First-principles data

crystal; space group; functional; remark; result
Sn1 V5; Cmmm; r2SCAN; -; cell volume (12 atoms) 175.6 Å³
N1 P1 Ti3; Cmcm; r2SCAN; -; "cell volume 251.6 Å³; number of atoms in the cell 20"
Fe1 Rh2 Ti3; P4/mmm; HSE03; -; "cell volume (Z = 1) 84.10 Å³; volume per atom 14.02 Å³"
Al1 Ga1 Ge2 Li2; P-4m2; PBE; -; "cell volume 110.2 Å³; number of formula units Z 1"
B1 Cs1 Se2; C2/c; r²SCAN+rVV10; -; cell volume (16 atoms) 456.0 Å³
Ce1 Mg1 Sn1; I4/mmm; r2SCAN; doubtful; "cell volume 336.9 Å³; number of formula units Z 4"
As2 Cs3 Y1; Ibam; r²SCAN+rVV10; -; "cell volume 1012 Å³; number of formula units Z 4"
HfZr3Se6; R3; PBEsol; -; cell volume (hexagonal axes, 30 atoms) 677.4 Å³
CdSb2; P-3m1; r2SCAN; -; cell volume (3 atoms) 84.63 Å³
Ba1 O6 Pb1 Zr2; R3; PBE; -; cell volume (hexagonal axes, Z = 3) 450.0 Å³
AuAg; R-3m; EAM (force field); -; "cell volume (hexagonal axes) 100.6 Å³; number of atoms in the cell 6"
Br6 Os1 Rb2; Fm-3m; PBEsol; -; "cell volume (Z = 4) 1103 Å³; volume per atom 30.65 Å³"
Co1 O2 Sn1; P63/mmc; LDA; -; cell volume (8 atoms) 94.97 Å³
C10H6As4Se4; Fmmm; HSE06+D3(BJ); -; "cell volume (Z = 4) 1588 Å³; volume per atom 16.55 Å³"
Dy1 Ge1 Rh1; Pnma; r2SCAN; -; cell volume (Z = 4) 222.7 Å³
Ag2 Cs2 Ge1 O6 Si1; C2; PBEsol; -; "cell volume (24 atoms) 424.6 Å³; volume per atom 17.69 Å³"
Al2 Mn1 Nb1; Imm2; SCAN+rVV10; -; cell volume (Z = 2) 111.4 Å³
211 MAX phase V2AlC; -; PBEsol; -; "cell volume 93.95 Å³; number of atoms in the cell 8"
CeZn5; P6/mmm; PBEsol; -; "cell volume 100.2 Å³; number of atoms in the cell 6"
Pt3Si2; R-3m; HSE06; -; "cell volume (hexagonal axes) 482.8 Å³; number of atoms in the cell 30"
Sn2Sb2Te4Se; Cm; MACE-MPA-0 (machine-learned potential); -; cell volume (Z = 2) 609.4 Å³
Hf1 N4 Ti1 Zr2; P4/mmm; PBE; -; "cell volume 91.85 Å³; number of formula units Z 1"
ZrCo2B; R-3m; PBE; -; "cell volume (hexagonal axes) 147.8 Å³; number of atoms in the cell 12"
As2 K1 Na1 Pd1; Cmcm; r2SCAN; -; cell volume (20 atoms) 490.9 Å³
Cd2 S3 Se2 Zn3; R3m; r2SCAN; -; "cell volume (hexagonal axes, 30 atoms) 692.0 Å³; volume per atom 23.07 Å³"
Ge1 Ni1 O3; R-3; SevenNet-0 (machine-learned potential); -; cell volume (hexagonal axes, 30 atoms) 299.2 Å³
Be1 Ge1 Na2 P2; P3m1; SCAN; -; cell volume (6 atoms) 116.9 Å³
Bi2 O6 Sr1 Ti1; R32; PET-OMat-S (machine-learned potential); -; cell volume (hexagonal axes, 30 atoms) 504.6 Å³
β-brass (CuZn); Pm-3m; r2SCAN; -; "cell volume (Z = 1) 25.10 Å³; volume per atom 12.55 Å³"
Rh6 V7; R-3m; r2SCAN; -; "cell volume (hexagonal axes, Z = 3) 551.9 Å³; volume per atom 14.15 Å³"
Ga1 Ge2 Na4 O12 P1 Ti1; Cc; r2SCAN; -; cell volume (Z = 4) 1025 Å³
Co6 Ge6 Mg1; P6/mmm; r2SCAN; -; "cell volume 165.9 Å³; number of formula units Z 1"